Computed values

Compound	Method	Conventional cell volume (hexagonal axes, 60 atoms) [Å³]
YAB (YAl3(BO3)4)	r2SCAN meta-GGA	538.8